Calculated properties

Crystal & Space group & Theory & Result \\
\hline
GeSe$_2$ & P3$_1$21 & DFT-PBEsol & unit cell volume (Z = 3) 234.7 Å³ \\
vacancy-ordered double perovskite ZrRb$_2$Cl$_6$ & - & DFT-PBE & cell volume 1146 Å³; number of atoms in the cell 36; volume per atom 31.84 Å³ \\
CoZn$_3$Te$_5$ & P6$_3$/mmc & r2SCAN+rVV10 & volume of the conventional unit cell (18 atoms) 474.8 Å³ \\
SrS2 & C2/c & PBEsol+D3 & cell volume 290.5 Å³; number of formula units Z 4 \\
CuAg$_2$Sc$_3$ & P$\bar{3}$m1 & BLYP & unit cell volume 238.7 Å³; number of formula units Z 2 \\
LaIrPd & Imma & DFT-r2SCAN & unit cell volume 232.0 Å³; number of atoms in the cell 12 \\
Cu$_2$La & P6/mmm & r2SCAN+rVV10 & cell volume V (Z = 1) 60.84 Å³ \\
WC-type TaN & - & MACE-MPA-0 (machine-learned potential) & unit-cell volume (Z = 1) 21.71 Å³ \\